{"compound": "KMgCl2F", "space_group": "P4/mmm", "method": "DFT (r2SCAN)", "unsigned quadrupole coupling constant (QCC) of Mg [MHz]": 15.8, "highest-frequency Mg NQR line [MHz]": 4.73, "EFG Vzz (Cl) [×10²¹ V/m²]": 6.51, "asymmetry parameter η of the Cl EFG tensor": 0.57, "unsigned quadrupole coupling constant (QCC) of Cl [MHz]": 12.9, "highest-frequency Cl NQR line [MHz]": 6.78}
{"compound": "VOF2", "space_group": "Imm2", "system": "spins up-up-down-down", "method": "B3LYP", "computed band gap [eV]": 3.69}
{"compound": "C32H16O6", "space_group": "P21/c", "system": "at 2 GPa", "method": "PET-OMAD-S+D3(BJ) (machine-learned potential)", "lowest q = 0 optical phonon frequency ν_opt (minus sign if imaginary) [cm^-1]": 20.72}
{"compound": "Ba3SrRh2O9", "space_group": "P-3m1", "system": "at 1.5 GPa", "method": "DFT (r2SCAN)", "(V − V0)/V0 [%]": -1.609}
{"compound": "Sc6Rh2Pd", "space_group": "Fmmm", "method": "DFT (r2SCAN)", "resistivity–mean free path product along the worst axis [×10⁻¹⁶ Ω m²]": 24.7, "charge-current spin polarization Pj [%]": -12}
{"compound": "BaNb2O6", "space_group": "Pbam", "system": "O vacancy (V_O) diffusion, ion charge: -2, path: the easiest that leads in all three directions", "method": "r2SCAN on a learned potential's paths", "Em (3D) [eV]": 0.68}
{"compound": "hexagonal MoP(10-10)/tetragonal NaMgAs(001)", "method": "r2SCAN+rVV10", "minimum atom–atom distance between film and substrate [Å]": 3.11, "dipole-induced potential shift at the interface [eV]": 2.30}
{"compound": "Ru2GaP", "space_group": "P4/mmm", "method": "DFT (r2SCAN)", "ΔHf [eV/atom]": -0.40}
{"compound": "ZrVP", "space_group": "P4/nmm", "method": "DFT (r2SCAN)", "Zr 4d orbital occupancy per atom": 3.3, "occupied Zr 4d band center relative to the Fermi level [eV]": -2.70, "V 3d orbital occupancy per atom": 4.1, "occupied V 3d band center relative to the Fermi level [eV]": -2.11, "P 3p orbital occupancy per atom": 3.7, "occupied P 3p band center relative to the Fermi level [eV]": -4.78}
{"compound": "MoTe2/SnSe2 bilayer", "method": "r2SCAN+rVV10", "remark": "unreliable, as it has next to no gap", "binding energy Eb [meV/Å^2]": 15.03, "d_int [Å]": 3.676, "interface dipole (ID) [eV]": -0.204}
{"compound": "Y2Pt6Ge", "space_group": "P-3m1", "method": "DFT (r2SCAN)", "ΔHf [eV/atom]": -1.04}
{"compound": "MgHg2ZnSe4", "space_group": "I-4", "method": "r2SCAN+rVV10", "V/N [Å3/atom]": 26.4}
{"compound": "WSnTe4", "space_group": "Cm", "method": "r2SCAN+SOC", "density of states within about 0.2 eV of the Fermi energy [states/eV per atom]": 0.532}
{"compound": "K2PbPuSe4", "space_group": "P2/m", "method": "r2SCAN+rVV10", "magnetic moment [μB/atom]": 0.00}
{"compound": "Co3Ni3Pt", "space_group": "P63/m", "method": "r2SCAN + spin-orbit coupling", "μ₀M_spin [T]": 1.23}
{"compound": "Fe9Ga7O24", "space_group": "P1", "method": "r2SCAN+U shifted to the HSE06 gap", "long-wavelength limit of the optical refractive index n∞": 2.11, "optical dielectric constant": 4.44, "index of refraction n for 589 nm light": 2.19, "long-wavelength birefringence": 0.063, "optical birefringence at 589 nm": 0.073, "Abbe number": 17}
{"compound": "KLi2CeCl6", "space_group": "R3", "method": "r2SCAN+U", "conduction-band density-of-states effective mass [m_e]": 41, "effective DOS Nc (T = 300 K) [per cm³]": 6.6e+21, "ΔE to next CB (same spin) [eV]": 0.00, "energy separation to the opposite-spin conduction band minimum [eV]": 0.84, "hole density-of-states effective mass [m_e]": 27, "300 K effective density of valence-band states NV [per cm³]": 3.5e+21}
{"compound": "Sc8RuSn2", "space_group": "Immm", "method": "DFT (r2SCAN)", "elastic modulus c44 [GPa]": 34.8, "elastic modulus c55 [GPa]": 47.9, "elastic modulus c66 [GPa]": 39.1}
{"compound": "Cu3Au-type HfIr3(100)/body-centered cubic V(100)", "method": "r2SCAN+rVV10", "work of separation [J/m2]": 6.22, "minimum atom–atom distance between film and substrate [Å]": 2.40, "contact potential difference [eV]": 1.29}
{"compound": "ZrPdAs", "space_group": "Pmmn", "method": "DFT (r2SCAN)", "bare intraband plasma frequency ħω_p [eV]": 1.81, "lowest unscreened intraband plasma energy over electric-field directions [eV]": 1.48, "first (lowest) plasmon energy [eV]": 18.49, "solar absorptance of an opaque sample [%]": 50, "daylight transmittance of a 10 nm film [%]": 25, "hyperbolic bandwidth [eV]": 0.00}
{"compound": "YAgSn2Se4", "space_group": "P2/m", "method": "HSE06 + spin-orbit coupling", "thermoelectric power of the undoped crystal along its lowest-resistivity direction at 600 K [uV/K]": -308, "thermoelectric power of the undoped crystal along its lowest-resistivity direction at 900 K [uV/K]": -197, "S (undoped, second-best conducting axis, 600 K) [uV/K]": 405, "S (undoped, second-best conducting axis, 900 K) [uV/K]": 318, "intrinsic S at T = 600 K along the principal axis with the smallest σ [uV/K]": 372, "intrinsic S at T = 900 K along the principal axis with the smallest σ [uV/K]": 354}
{"compound": "BaZn5", "space_group": "Cmcm", "method": "DFT (r2SCAN)", "median phonon energy weighted by contribution to the resistivity at 77 K [meV]": 11}
{"compound": "Sb2O3", "space_group": "Pccn", "method": "DFT (r2SCAN)", "elastic modulus c44 [GPa]": 27.2, "elastic modulus c55 [GPa]": 17.4, "elastic modulus c66 [GPa]": 21.1}
{"compound": "SrAl2Te4", "space_group": "P4/nbm", "system": "at 600 K", "method": "r2SCAN+rVV10", "median heat-carrier speed in the least thermally conductive direction [km s⁻¹]": 1.3, "median lifetime of heat-carrying phonons along the direction of lowest thermal conductivity [ps]": 7.3}
{"compound": "NbTe2", "space_group": "P63mc", "system": "gap: HSE06, wavelength: 365, period: 100, width: 30, height: 300", "method": "Meep, on r2SCAN", "transmittance of the wire-grid polarizer at 365 nm [%]": 35}
{"compound": "RbCuPaSe3", "space_group": "Cmcm", "method": "r2SCAN+rVV10", "mean Bader effective charge QB of Rb [e]": 0.81, "mean Bader effective charge QB of Cu [e]": 0.32, "mean Bader effective charge QB of Pa [e]": 2.07, "mean Bader effective charge QB of Se [e]": -1.07}
{"compound": "9R-BaRuO3", "space_group": "R-3m", "method": "DFT (r2SCAN)", "mean Bader effective charge QB of Ba [e]": 1.63, "mean Bader effective charge QB of Ru [e]": 1.72, "mean Bader effective charge QB of O [e]": -1.12}
{"compound": "MnN", "space_group": "F-43m", "method": "DFT (r2SCAN)", "bare intraband plasma frequency ħω_p [eV]": 4.22, "first (lowest) plasmon energy [eV]": 10.07, "solar absorptance of an opaque sample [%]": 46, "daylight transmittance of a 10 nm film [%]": 32, "mean interband ε″ (800–2500 nm)": 23}
{"compound": "Ca3AsP2", "space_group": "P-62m", "method": "optPBE-vdW", "computed largest energy gap near the Fermi level [eV]": 0.349, "computed energy separation between the highest filled and lowest empty states [eV]": 0.349}
{"compound": "Na(H3PO4)(HSO4)", "space_group": "P21", "method": "r2SCAN+rVV10", "V/N [Å3/atom]": 10.2}
{"compound": "Ba2YFe3O8", "space_group": "P4/mmm", "system": "at 300 K", "method": "r2SCAN+U", "median heat-carrier speed in the least thermally conductive direction [km s⁻¹]": 2.2, "median lifetime of heat-carrying phonons along the direction of lowest thermal conductivity [ps]": 13}
{"compound": "pyrite-type SnO2", "space_group": "Pa-3", "system": "interstitial Sn, in the growth that favours it most", "method": "r2SCAN with HSE06 band edges", "formation energy at the VBM for charge state 0 [eV]": 4.57}